{"formula": "orthorhombic ZnCuLa2", "sg": "Pmm2", "xc": "PET-OMat-S (machine-learned potential)", "unit cell volume (4 atoms) [Å³]": 100.8}
{"formula": "tetragonal FeRh2Sb", "sg": "I4/mmm", "xc": "HSE06", "unit cell volume (Z = 2) [Å³]": 119.2}
{"formula": "GdPtHg", "sg": "P-62m", "xc": "r2SCAN", "unit cell volume (9 atoms) [Å³]": 197.4}
{"formula": "cubic In2Zr6N", "sg": "Fm-3m", "xc": "r2SCAN", "volume of the unit cell [Å³]": 730.4, "number of formula units Z": 4}
{"formula": "cubic HfNH", "sg": "F-43m", "xc": "SCAN", "unit cell volume (Z = 4) [Å³]": 120.4}
{"formula": "CsBa2LaS4", "sg": "Cmmm", "xc": "r2SCAN+rVV10", "conventional cell volume [Å³]": 517.9, "number of atoms in the cell": 16, "volume per atom [Å³]": 32.37}
{"formula": "trigonal Mg2CaP2", "sg": "P-3m1", "xc": "r2SCAN+rVV10", "unit-cell volume (5 atoms) [Å³]": 106.9}
{"formula": "C15 Rh2La", "xc": "PET-OMat-S (machine-learned potential)", "unit cell volume (Z = 8) [Å³]": 456.2}
{"formula": "bcc strontium", "xc": "r2SCAN", "volume of the conventional unit cell (2 atoms) [Å³]": 111.6}
{"formula": "cubic Ga4Ir3Fe", "sg": "Im-3m", "xc": "BEEF-vdW", "unit cell volume [Å³]": 222.3, "number of formula units Z": 2, "volume per atom [Å³]": 13.89}
{"formula": "tetragonal GaAu5Ca", "sg": "I-4m2", "xc": "PBEsol", "cell volume (14 atoms) [Å³]": 261.0}
{"formula": "stannite-type HgCu2SiTe4", "xc": "PET-MAD-S 1.6+D3(BJ) (machine-learned potential)", "unit-cell volume (Z = 2) [Å³]": 441.2}
{"formula": "AgBi(IO3)4", "sg": "Cc", "xc": "r2SCAN+rVV10", "volume of the unit cell (144 atoms) [Å³]": 2212, "volume per atom [Å³]": 15.36}
{"formula": "rhombohedral Ga5N4P", "sg": "R3m", "xc": "PBEsol", "conventional cell volume (hexagonal axes, 30 atoms) [Å³]": 386.2, "volume per atom [Å³]": 12.87}
{"formula": "MoRhPt", "sg": "I4mm", "xc": "r2SCAN+SOC", "cell volume V [Å³]": 88.40, "number of formula units Z": 2}
{"formula": "orthorhombic Pd2GeSi", "sg": "Pmc21", "xc": "PBE", "volume of the unit cell [Å³]": 126.6, "number of formula units Z": 2}
{"formula": "GaZrTe", "sg": "I4/mmm", "xc": "r2SCAN", "unit cell volume (Z = 4) [Å³]": 260.6, "volume per atom [Å³]": 21.72}
{"formula": "monoclinic V2Ba2Te2O11", "sg": "P21/m", "xc": "LDA", "conventional cell volume [Å³]": 515.4, "number of atoms in the cell": 34, "volume per atom [Å³]": 15.16}
{"formula": "Ta3Nb3B8", "sg": "P-1", "xc": "r2SCAN", "volume of the conventional unit cell [Å³]": 145.3, "number of formula units Z": 1}
{"formula": "orthorhombic chromium(III) oxychloride (CrOCl)", "sg": "Pmmn", "xc": "PBE", "unit-cell volume [Å³]": 109.4, "number of atoms in the cell": 6}
{"formula": "rhombohedral As10Te3", "sg": "R-3m", "xc": "r2SCAN+D3(BJ)", "cell volume (hexagonal axes) [Å³]": 926.7, "number of atoms in the cell": 39, "volume per atom [Å³]": 23.76}
{"formula": "trigonal Ge2As2Se5", "sg": "P-3m1", "xc": "r2SCAN+D4", "volume of the conventional unit cell [Å³]": 203.8, "number of formula units Z": 1, "volume per atom [Å³]": 22.64}
{"formula": "tetragonal GaIn2Ni9", "sg": "P4/mmm", "xc": "r2SCAN", "volume of the unit cell (Z = 1) [Å³]": 145.6}
{"formula": "tetragonal GaPt2ScSr", "sg": "I-4m2", "xc": "r2SCAN", "cell volume V [Å³]": 212.4, "number of atoms in the cell": 10, "volume per atom [Å³]": 21.24}